Computed values

## tetragonal Cs₂V₅O₁₃ in I4mm
r2SCAN+U results
volume of the unit cell (Z = 2): 716.0 Å³

## tetragonal Li₂CaYPd₂PbBi in P4̄m2
r2SCAN+rVV10 results
volume of the unit cell (Z = 1): 158.8 Å³

## monoclinic SrHfSiO₅ in C2/c
DFT (r2SCAN) results
volume of the unit cell (32 atoms): 427.5 Å³

## Co2Ni2PdSi10 in Imm2
DFT (PBEsol) results
volume of the unit cell: 397.8 Å³
number of formula units Z: 2
volume per atom: 13.26 Å³

## FeB-type titanium monosilicide
DFT (PBE) results
volume of the unit cell (Z = 4): 119.3 Å³

## monoclinic chromium diphosphide (CrP₂) in C2/m
r2SCAN+rVV10 results
volume of the unit cell (12 atoms): 149.3 Å³

## rhombohedral Ba₂AgO₂F in R3̄m
DFT (r2SCAN) results
volume of the unit cell (hexagonal axes, Z = 3): 406.3 Å³

## PbSO3 in P21/m
SevenNet-0 (machine-learned potential) results
volume of the unit cell: 155.3 Å³
number of atoms in the cell: 10
volume per atom: 15.53 Å³

## Ta2Mn3Co in R-3m
DFT (r2SCAN) results
volume of the unit cell (hexagonal axes, 18 atoms): 247.1 Å³

## AgNiTe2 in R-3m
DFT (PBEsol) results
volume of the unit cell (hexagonal axes, Z = 3): 248.5 Å³
volume per atom: 20.71 Å³

## rhombohedral TlYSe₂ in R3̄m
DFT (r2SCAN) results
volume of the unit cell (hexagonal axes, 36 atoms): 1054 Å³

## triclinic ordered Hf₀.₂₅Zr₀.₂₅Ti₀.₅O₂ in P1
MACE-MPA-0+D3(BJ) (machine-learned potential) results
volume of the unit cell (12 atoms): 128.5 Å³
volume per atom: 10.71 Å³